First-principles data

With DFT (r2SCAN), we obtain for monoclinic Ag1 Au2 N1 Sr6 (space group P2_1/c) an energy above hull of 69 meV/atom, a cohesive energy of 3.07 eV/atom, a states at Fermi level of 0.53 per eV per atom, an unenhanced Sommerfeld coefficient of 12.5 mJ/(mol K²), a density of 5.45 g/cm³ and a formation energy with spin-orbit coupling of -0.541 eV/atom. Calculations on monoclinic Cu1 Mn1 Ni1 Te3 (space group P2_1/m) with r2SCAN+rVV10 yield an energy above hull of 71 meV/atom, a cohesive energy of 3.58 eV/atom, a states at Fermi level of 0.44 per eV per atom, an unenhanced Sommerfeld coefficient of 6.18 mJ/(mol K²), a density of 6.73 g/cm³ and a formation energy with spin-orbit coupling of -0.236 eV/atom. Calculations on SrMgZn2 (space group P63/mmc) with DFT (r2SCAN) yield an energy above hull of 30 meV/atom, a cohesive energy of 1.79 eV/atom, a states at Fermi level of 0.49 per eV per atom, an unenhanced Sommerfeld coefficient of 4.60 mJ/(mol K²) and a density of 3.99 g/cm³. Calculations on Cu3AsO4 (space group I-42m) with DFT (r2SCAN) yield an energy above hull of 157 meV/atom, a cohesive energy of 3.96 eV/atom, a states at Fermi level of 0.25 per eV per atom, an unenhanced Sommerfeld coefficient of 4.72 mJ/(mol K²) and a density of 5.71 g/cm³. Calculations on tetragonal Ag1 Ga2 Pt1 Sr1 (space group P4/nmm) with DFT (r2SCAN) yield an energy above hull of 10 meV/atom, a cohesive energy of 3.87 eV/atom, a states at Fermi level of 0.48 per eV per atom, an unenhanced Sommerfeld coefficient of 5.70 mJ/(mol K²), a density of 8.48 g/cm³ and a formation energy with spin-orbit coupling of -0.652 eV/atom. Calculations on hexagonal Al1 C1 Ta1 Zr1 (space group P6_3mc) with DFT (r2SCAN) yield an energy above hull of 61 meV/atom, a cohesive energy of 6.89 eV/atom, a states at Fermi level of 0.32 per eV per atom, an unenhanced Sommerfeld coefficient of 3.00 mJ/(mol K²), a density of 8.26 g/cm³ and a formation energy with spin-orbit coupling of -0.680 eV/atom. Calculations on tetragonal Ca2 Pd1 Rh1 (space group P4/mmm) with DFT (r2SCAN) yield an energy above hull of 77 meV/atom, a cohesive energy of 3.91 eV/atom, a states at Fermi level of 0.36 per eV per atom, an unenhanced Sommerfeld coefficient of 3.40 mJ/(mol K²) and a density of 5.89 g/cm³. Calculations on tetragonal Au12 Pd3 Zn1 (space group P4/mmm) with DFT (r2SCAN) yield an energy above hull of 27 meV/atom, a cohesive energy of 3.53 eV/atom, a states at Fermi level of 0.33 per eV per atom, an unenhanced Sommerfeld coefficient of 12.3 mJ/(mol K²), a density of 17.01 g/cm³ and a formation energy with spin-orbit coupling of -0.105 eV/atom. With r2SCAN+U, we obtain for monoclinic Ag1 Mn4 O8 (space group C2/m) an energy above hull of 78 meV/atom, a states at Fermi level of 0.20 per eV per atom, an unenhanced Sommerfeld coefficient of 6.0 mJ/(mol K²) and a density of 4.53 g/cm³. Calculations on orthorhombic Cr1 Ru5 (space group Amm2) with DFT (r2SCAN) yield an energy above hull of 41 meV/atom, a cohesive energy of 5.79 eV/atom, a states at Fermi level of 0.87 per eV per atom, an unenhanced Sommerfeld coefficient of 12.36 mJ/(mol K²) and a density of 11.53 g/cm³. Calculations on orthorhombic Si1 V2 (space group Pnma) with DFT (r2SCAN) yield an energy above hull of 98 meV/atom, a cohesive energy of 5.16 eV/atom, a states at Fermi level of 0.51 per eV per atom, an unenhanced Sommerfeld coefficient of 3.60 mJ/(mol K²) and a density of 5.58 g/cm³. Experiment gives Si1 V2 (phase not stated) a density of 5.48 g/cm³ (288 to 298 K). Calculations on rhombohedral Ba6 Ca8 Sr1 (space group R-3) with DFT (r2SCAN) yield an energy above hull of 60 meV/atom, a cohesive energy of 2.00 eV/atom, a states at Fermi level of 0.68 per eV per atom, an unenhanced Sommerfeld coefficient of 23.9 mJ/(mol K²) and a density of 2.59 g/cm³. Calculations on orthorhombic Ca1 La2 N2 (space group Immm) with DFT (r2SCAN) yield an energy above hull of 109 meV/atom, a cohesive energy of 5.02 eV/atom, a states at Fermi level of 0.36 per eV per atom, an unenhanced Sommerfeld coefficient of 4.20 mJ/(mol K²) and a density of 5.22 g/cm³. With DFT (r2SCAN), we obtain for CrPd9In2 (space group P4/mmm) an energy above hull of 19 meV/atom, a cohesive energy of 4.14 eV/atom, a states at Fermi level of 0.77 per eV per atom, an unenhanced Sommerfeld coefficient of 21.7 mJ/(mol K²) and a density of 11.03 g/cm³. Calculations on orthorhombic Au5 K3 Pb1 (space group Imma) with DFT (r2SCAN) yield an energy above hull of 0.0 meV/atom, a cohesive energy of 2.86 eV/atom, a states at Fermi level of 0.20 per eV per atom, an unenhanced Sommerfeld coefficient of 4.14 mJ/(mol K²), a density of 9.12 g/cm³ and a formation energy with spin-orbit coupling of -0.357 eV/atom. Calculations on TaNb2MoCo2 (space group Fmm2) with DFT (r2SCAN) yield an energy above hull of 82 meV/atom, a cohesive energy of 6.06 eV/atom, a states at Fermi level of 0.83 per eV per atom, an unenhanced Sommerfeld coefficient of 11.76 mJ/(mol K²), a density of 10.74 g/cm³ and a formation energy with spin-orbit coupling of -0.078 eV/atom. Calculations on orthorhombic Fe1 Os1 Sc1 (space group Imma) with DFT (r2SCAN) yield an energy above hull of 0.0 meV/atom, a cohesive energy of 5.97 eV/atom, a states at Fermi level of 0.46 per eV per atom, an unenhanced Sommerfeld coefficient of 3.24 mJ/(mol K²), a density of 10.27 g/cm³ and a formation energy with spin-orbit coupling of -0.375 eV/atom. Calculations on tetragonal Ba1 In6 Ni4 (space group I-42m) with DFT (r2SCAN) yield an energy above hull of 83 meV/atom, a cohesive energy of 3.44 eV/atom, a states at Fermi level of 0.44 per eV per atom, an unenhanced Sommerfeld coefficient of 11.3 mJ/(mol K²) and a density of 7.91 g/cm³. Calculations on Zr3Nb2Sn3 (space group P63/mcm) with DFT (r2SCAN) yield an energy above hull of 4 meV/atom, a cohesive energy of 5.47 eV/atom, a states at Fermi level of 0.66 per eV per atom, an unenhanced Sommerfeld coefficient of 12.56 mJ/(mol K²), a density of 7.93 g/cm³ and a formation energy with spin-orbit coupling of -0.507 eV/atom. Calculations on Ca5YPd6 (space group Cmmm) with DFT (r2SCAN) yield an energy above hull of 1 meV/atom, a cohesive energy of 3.98 eV/atom, a states at Fermi level of 0.26 per eV per atom, an unenhanced Sommerfeld coefficient of 7.4 mJ/(mol K²) and a density of 5.96 g/cm³. Calculations on La2IrCu (space group Amm2) with DFT (r2SCAN) yield an energy above hull of 39 meV/atom, a cohesive energy of 5.22 eV/atom, a states at Fermi level of 0.83 per eV per atom, an unenhanced Sommerfeld coefficient of 7.80 mJ/(mol K²), a density of 9.09 g/cm³ and a formation energy with spin-orbit coupling of -0.489 eV/atom. Calculations on monoclinic Mn5 Na1 Se8 (space group Cm) with DFT (r2SCAN) yield an energy above hull of 32 meV/atom, a cohesive energy of 3.49 eV/atom, a states at Fermi level of 0.38 per eV per atom, an unenhanced Sommerfeld coefficient of 12.5 mJ/(mol K²) and a density of 5.03 g/cm³. With r2SCAN+rVV10, we obtain for monoclinic La6 Sn1 Te5 (space group C2/m) an energy above hull of 0.0 meV/atom, a cohesive energy of 5.18 eV/atom, a states at Fermi level of 0.53 per eV per atom, an unenhanced Sommerfeld coefficient of 14.9 mJ/(mol K²), a density of 6.44 g/cm³ and a formation energy with spin-orbit coupling of -1.726 eV/atom. With DFT (r2SCAN), we obtain for hexagonal Ca1 Mg14 Y1 (space group P-6m2) an energy above hull of 56 meV/atom, a cohesive energy of 1.88 eV/atom, a states at Fermi level of 0.46 per eV per atom, an unenhanced Sommerfeld coefficient of 17.4 mJ/(mol K²) and a density of 1.98 g/cm³.